Calculated properties

ordered In₀.₂₅Ga₀.₇₅N (Cm, monoclinic) by r²SCAN -> highest phonon frequency ω_max 715 1/cm, ωLO,max at Γ 715 1/cm, DOS-weighted average phonon frequency ωav 394 1/cm, first-moment Debye temperature 755 K, largest frequency gap in the phonon band structure 173 1/cm, ZPE 73.2 meV/atom
U₂PdGa₃ (P6/mmm, hexagonal) by r²SCAN -> mean atomic volume 20.7 A^3/atom
LuNb₆Cl₁₈ (R3̄, rhombohedral) by r²SCAN+rVV10 -> occupied Cl 3p band centre relative to the VBM -4.39 eV
SrNiRhSi₂ (I4̄m2, tetragonal) by r²SCAN -> mean Bader effective charge QB of Sr 1.37 e, mean Bader effective charge QB of Ni -0.35 e, mean Bader effective charge QB of Rh -1.18 e, mean Bader effective charge QB of Si 0.08 e
SmPtSn (P6̄2m, hexagonal) by r²SCAN -> electron–phonon coupling constant λ 0.20, relative contribution of the three lowest phonon branches to λ 32 %, superconducting transition temperature neglecting 4f magnetic moments 0.00 K, superconducting transition temperature from an anisotropic calculation without 4f moments 0.00 K, electronic specific heat coefficient γ including electron-phonon enhancement 2.4 mJ/(K² mol of formula units), total density of states at EF (spin up + spin down) 0.29 per eV per atom
MgAg4Ga3 (C2/m) by r²SCAN -> real dielectric function ε1(633 nm) -23, imaginary part of the dielectric function at 633 nm 13
Ba₂PuO₂(PO₄)₂ (C2/m, monoclinic) by HSE -> calculated band gap 3.09 eV
La₂TiVS₆ (P2₁/c, monoclinic) by r²SCAN (remark: without LO-TO splitting) -> top zone-centre optical mode 352 1/cm
Cu₂CdGeTe₃S (Cm, monoclinic), N_S by r²SCAN+rVV10 with HSE06 band edges -> trap level Et − Ev (0/-) 0.03 eV, trap depth Ec − Et (0/-) 0.73 eV
RbMnP₂Se₇ (P1, triclinic) by r²SCAN+rVV10 -> centroid of the occupied Se 4p PDOS (EF = 0) -2.93 eV
Sb(0001) covered by Ni₃Sn₄(001) by r²SCAN+rVV10 -> work of separation 1.00 J/m^2, closest atomic contact across the interface 2.46 Å, contact potential across the interface 0.17 eV
SrSbF (P2₁/m, monoclinic) by vdW-DF-cx -> mean atomic volume 25.0 A^3/atom
Cr₃Si(110) covered by LaCd(110) by r²SCAN+rVV10 -> work of separation 3.13 J/m^2, closest atomic contact across the interface 2.42 Å, contact potential across the interface -0.840 eV
Ca4GeSe5 (I4) by r²SCAN and r²SCAN+rVV10 -> maximum Pockels coefficient r_max 12.0 pm/V, max. electro-optic FOM (n³r) 197 pm/V, max. EO figure of merit n³r/εr (εr parallel to the field) 15.5 pm/V
buetschliite (K₂Ca(CO₃)₂) by r²SCAN -> maximum polar LO phonon wavenumber 1558 1/cm
MgAl₂O₄(110) covered by Pd₇Se₂(001) by r²SCAN+rVV10 (remark: this method failed a lab check: work of separation) -> work of separation 1.08 J/m^2
Ag₂In₂Te₃S (C2, monoclinic) by r²SCAN+rVV10 -> magnetic moment per atom 0.00 μB per atom
NbV₂Rh (Ama2, orthorhombic) by r²SCAN -> mean Bader effective charge QB of Nb 0.58 e, mean Bader effective charge QB of V 0.68 e, mean Bader effective charge QB of Rh -1.94 e
SiC₂N₄(100) covered by VN(100) by r²SCAN+rVV10 -> closest atomic contact across the interface 1.72 Å, dipole-induced potential shift at the interface -3.07 eV
MgZnSe2 (I-42d), Li on Mg's site, in the growth that favours it most by r²SCAN+rVV10 with HSE06 band edges (remark: further charges may be stable) -> formation energy at the VBM for charge state +1 1.08 eV, formation energy at the VBM for charge state 0 0.95 eV, formation energy at the VBM for charge state -1 1.59 eV
V₆PdSn (Pm3̄, cubic) by r²SCAN -> V 3d partial density of states at the Fermi level per eV per V atom 1.31, Pd 4d partial density of states at the Fermi level per eV per Pd atom 0.46, Sn 5s partial density of states at the Fermi level per eV per Sn atom 0.020, Sn 5p partial density of states at the Fermi level per eV per Sn atom 0.21
HfZr₂PtAuNiAl₃ (Imm2, orthorhombic) by r²SCAN -> mean nearest-neighbour (NN) distance of gold for a coordination number of 9 2.793 Å
Cs2KAmCl6 (Fm-3m) by HSE -> calculated band gap 3.10 eV
VAgZn₂ (P4/mmm, tetragonal) by WC -> average DOS within approximately ±0.2 eV of the Fermi level 0.586 states/eV per atom, average Fermi velocity 4.084 10⁵ m/s
CsZnAs (P6₃/mmc, hexagonal) by MS2 -> hole effective mass (harmonic mean over directions) 0.109 m0
RhCo₃Ni₂Pt₆ (I4/mmm, tetragonal) by r²SCAN (remark: doubtful) -> K0 231 GPa
CS2 (Pbcn) by HSE06+D3 -> mean atomic volume 30.3 A^3/atom
TiWO₅ (P1̄, triclinic) by r²SCAN+U, of the electrons alone, at long wavelengths -> optical birefringence 0.234, n 2.433
YSc₂Au₄Si₄ (Immm, orthorhombic) by r²SCAN -> absorption cross section per particle volume (C_abs/V) for a small sphere immersed in water, 400 to 700 nm 12 μm²/μm³, absorption cross section per particle volume (C_abs/V) for a small sphere immersed in water, 700 to 1350 nm 4.4 μm²/μm³
niobium diantimonide (NbSb₂) (C2/m, monoclinic) by r²SCAN + SOC (remark: The undoped crystal's own electrons and holes change the coefficient by 10 μV/K or more up to 10²⁰ per cm³ at 300 K, up to 10²¹ at 600 K and up to 10²¹ at 900 K, and the second set's often at heavier doping and lower temperature too. Those values, of which some even have their sign reversed, hang on the overlap, and on giving electrons and holes the same relaxation time. HSE06 gives these bands no gap) -> Seebeck coeff. (intrinsic, 3rd most conductive direction, 300 K) 9 μV/K, Seebeck coeff. (intrinsic, 3rd most conductive direction, 600 K) 14 μV/K, Seebeck coeff. (intrinsic, 3rd most conductive direction, 900 K) 20 μV/K
TiAg₅ (P4/mmm, tetragonal) by r²SCAN (remark: doubtful: a missing or small moment may come from starting with too little spin, or none) -> lowest zone-centre optic mode frequency (negative when imaginary) 56.68 1/cm
Ba₂TmNbO₆ (Fm3̄m, cubic), V_Ba, in the growth that favours it most by r²SCAN with HSE06 band edges (remark: further charges may be stable) -> defect formation energy at mid-gap 0.58 eV